r2SCAN meta-GGA run on ScFe2Rh4Hg2H (I4/mmm, No. 139) finished: total spin moment = 0.00 μB per formula unit
r2SCAN meta-GGA run on CrVS3 (P2_1/m, No. 11) finished: total spin moment = 0.00 μB per formula unit
r2SCAN meta-GGA run on AgHgGe2O6 (C2/c, No. 15) finished: total spin moment = 0.00 μB per formula unit
DFT-LDA run on Cu2AlBiO6 (R3, No. 146) finished: total spin moment = 0.00 μB per formula unit
PBE+U run on GdCdBi2 (P6/mmm, No. 191) finished: total spin moment = 0.00 μB per formula unit
WC run on Fe2CoNi (Pmmm, No. 47) finished: total spin moment = 6.93 μB per formula unit
r2SCAN+rVV10 run on Tl5Te2I (I4/mcm, No. 140) finished: total spin moment = 0.00 μB per formula unit
r2SCAN meta-GGA run on RbLiMo3O10 (Pmma, No. 51) finished: total spin moment = 0.00 μB per formula unit
PBE+U run on Na6Cr7O14 (R-3, No. 148) (remark: another spin order may be lower) finished: total spin moment = 20.01 μB per formula unit
HSE06+D3 run on (SF3)(BF4) (Cc, No. 9) finished: total spin moment = 0.00 μB per formula unit
HSE06 hybrid DFT run on GePN3 (Cc) finished: total spin moment = 0.00 μB per formula unit
AM05 run on gamma′-TiCo3 finished: total spin moment = 2.47 μB per formula unit